First-principles data

cubic rubidium fluosilicate (Rb₂SiF₆) [Fm3̄m]; DFT-r2SCAN; Fröhlich coupling constant α for electrons: 5.11; polaron binding energy E_pol (electron): 179 meV; electron polaron effective mass: 2.2 m0; Fröhlich α (holes): 25.1; ⟨ħω_LO⟩: 32 meV
triclinic Li₂C₆H₄O₈S₂·2H₂O [P1̄]; r²SCAN+rVV10 and r²SCAN; Fröhlich coupling constant α for electrons: 6.11; Fröhlich α (holes): 7.98; ⟨ħω_LO⟩: 77 meV
trigonal BaCd₂P₂ [P3̄m1]; r²SCAN+rVV10 and r²SCAN; Fröhlich coupling constant α for electrons: 0.470; polaron binding energy E_pol (electron): 15 meV; electron polaron effective mass: 0.20 m0; Fröhlich α (holes): 0.574; hole polaron binding energy: 19 meV; hole polaron effective mass: 0.40 m0
Pb7SnTe8 [Fm-3m]; r²SCAN+rVV10 and r²SCAN; Fröhlich coupling constant α for electrons: 0.458; polaron binding energy E_pol (electron): 6.5 meV; electron polaron effective mass: 0.16 m0; Fröhlich α (holes): 0.318; hole polaron binding energy: 4.5 meV; hole polaron effective mass: 0.076 m0
BaAs2O6 [C2/c]; DFT-r2SCAN; Fröhlich coupling constant α for electrons: 2.79; polaron binding energy E_pol (electron): 135 meV; electron polaron effective mass: 0.91 m0; Fröhlich α (holes): 7.51; ⟨ħω_LO⟩: 47 meV
orthorhombic ZnAlON [Pmc2₁]; DFT-r2SCAN; Fröhlich coupling constant α for electrons: 0.927; polaron binding energy E_pol (electron): 74 meV; electron polaron effective mass: 0.35 m0; Fröhlich α (holes): 2.31; hole polaron binding energy: 184 meV; hole polaron effective mass: 2.4 m0
tetragonal SrCuPS₄ [I4̄]; r²SCAN+rVV10 and r²SCAN; Fröhlich coupling constant α for electrons: 4.04; polaron binding energy E_pol (electron): 79 meV; ⟨ħω_LO⟩: 19 meV
wadeite (K₂ZrSi₃O₉); DFT-r2SCAN; Fröhlich coupling constant α for electrons: 3.10; polaron binding energy E_pol (electron): 187 meV; electron polaron effective mass: 1.0 m0; Fröhlich α (holes): 10.7; ⟨ħω_LO⟩: 58 meV
cubic Mg₆HfO₈ [Fm3̄m]; DFT-r2SCAN; Fröhlich coupling constant α for electrons: 1.86; polaron binding energy E_pol (electron): 154 meV; electron polaron effective mass: 0.54 m0; ⟨ħω_LO⟩: 81 meV
orthorhombic Cd₂BeO₃ [Cmc2₁]; DFT-r2SCAN; Fröhlich coupling constant α for electrons: 1.01; polaron binding energy E_pol (electron): 64 meV; electron polaron effective mass: 0.31 m0; Fröhlich α (holes): 2.79; hole polaron binding energy: 183 meV; hole polaron effective mass: 3.7 m0
cubic Na₆O(SO₄)₂ [Fm3̄m]; DFT-r2SCAN; Fröhlich coupling constant α for electrons: 2.91; polaron binding energy E_pol (electron): 157 meV; electron polaron effective mass: 0.92 m0; Fröhlich α (holes): 33.2; ⟨ħω_LO⟩: 52 meV
monoclinic SrCuInS₃ [P2₁/m]; DFT-r2SCAN; Fröhlich coupling constant α for electrons: 1.03; polaron binding energy E_pol (electron): 33 meV; electron polaron effective mass: 0.32 m0; Fröhlich α (holes): 3.24; hole polaron binding energy: 107 meV; ⟨ħω_LO⟩: 31 meV